Calculated properties

KIn2UBr8 [P2/m] was studied in r²SCAN+rVV10, where its volume equals 36.2 Å^3/atom. Au2IrMg3 [P4/mmm, #123] was studied in PBEsol, where its volume equals 16.3 Å^3/atom. InZnLaSe3 [P21/m, #11] was studied in r²SCAN+rVV10, where its volume equals 27.0 Å^3/atom. Within r2SCAN, Ir5V4Nb [P4/mmm, #123] is found to have a volume of 14.2 Å^3/atom. ordered Sn0.5Ge0.4Si0.1 [Imm2, #44] (P = 2 GPa) was studied in PBEsol, where its volume equals 27.2 Å^3/atom. Within r2SCAN, InAl2P2As [Cm] is found to have a volume of 22.9 Å^3/atom. Within HSE06, Hf2SrBaO6 [R3, #146] is found to have a volume of 15.5 Å^3/atom. Within LDA, InCu2Mg [Fm-3m, #225] is found to have a volume of 14.7 Å^3/atom. Within r2SCAN, Ba2GaO3 [C2/m] is found to have a volume of 20.0 Å^3/atom. Within r2SCAN, CrMo2Ta [P4mm, #99] is found to have a volume of 15.2 Å^3/atom. ZnAlBO4 [I-4] (at 12 GPa) was studied in vdW-DF3-opt1, where its volume equals 9.5 Å^3/atom. Within r²SCAN+rVV10, ordered Hg0.25Cd0.75S [P-43m, #215] is found to have a volume of 25.2 Å^3/atom.